Calculated properties

* CrTiGeC in P-3m1, no. 164: r2SCAN normalized volume derivative of the magnetic moment, (V/M)(dM/dV) 1.11, bulk modulus B 158 GPa
* tetragonal TiAl3(112) on hexagonal GaN(10-10), coincidence cell 2: r2SCAN+rVV10 (remark: this method failed a lab check: work of separation) work of separation (WoS) 2.42 J/m²
* TaV2Te6 in C2/m: r2SCAN+rVV10 ⟨q_Bader⟩(Ta) 1.34 e, ⟨q_Bader⟩(V) 1.12 e, ⟨q_Bader⟩(Te) -0.60 e
* SrAl2Ge2O8 in C2/c: r2SCAN electron effective mass mn* (density of states) 0.45 mₑ, conduction band effective density of states Nc at 300 K 7.6e+18 cm^-3, energy separation to the next conduction band 1.62 eV, hole effective mass mp* 8.7 mₑ, mdh* 13 mₑ, Nv at 300 K 1.2e+21 cm^-3
* AlRbF4 in P4/mbm, no. 127: r2SCAN shear elastic modulus 36.4 GPa, tensile modulus 88.4 GPa, Poisson coefficient 0.21, density 3.81 g/cc, bulk modulus B 51.5 GPa, universal anisotropy index (5G_V/GR + KV/KR − 6) 0.87
* AgPd8Mg2 in C2/m, no. 12: r2SCAN plasma energy 3.80 eV, RMS Fermi velocity 3.61 ×10⁵ m/s, figure of merit ρ0λ 15.2 ×10⁻¹⁶ Ω m², minimum plasma frequency 3.58 eV, largest principal value of ωp 3.92 eV, resistivity × MFP along the best axis 13.7 ×10⁻¹⁶ Ω m²
* AlTa4C2 in Cmcm, no. 63: r2SCAN density 13.33 g/cc, formation energy ΔEcp relative to the most competing phases 113 meV per atom, energy of cohesion 7.76 eV atom⁻¹, DOS at EF 0.35 per eV per atom
* BeHg3Te4 in I-42m, no. 121: r2SCAN + SOC (remark: The undoped crystal's own electrons and holes change the coefficient by 10 μV/K or more up to 10¹⁹ per cm³ at 600 K and up to 10¹⁹ at 900 K, and the second set's often at heavier doping and lower temperature too. Those values, of which some even have their sign reversed, hang on the gap, and on giving electrons and holes the same relaxation time. r2SCAN usually makes a gap too narrow. HSE06 gives these bands a gap of 0.60 eV) Seebeck coefficient at zero doping and T = 300 K -319 μV/K, Seebeck coefficient at zero doping and T = 600 K -167 μV/K, Seebeck coefficient at zero doping and T = 900 K -120 μV/K
* Ga4Ca2Se7S in Pm, no. 6: r2SCAN ΔHf -1.2 eV atom⁻¹
* Hf3MnK2S8 in R3m, no. 160: r2SCAN+rVV10 V/N 26 A^3/atom
* SnPF7 in P1, no. 1: r2SCAN+rVV10 and r2SCAN (remark: signs depend on the cell's orientation) e31 coefficient 0.12 C m⁻², e32 coefficient 0.08 C m⁻², e33 coefficient 0.03 C m⁻², e34 coefficient -0.03 C m⁻², e35 coefficient 0.21 C m⁻², e36 coefficient -0.01 C m⁻²
* Ti3N5 in P4/nmm, no. 129: r2SCAN magnetization M 0.0 μB/atom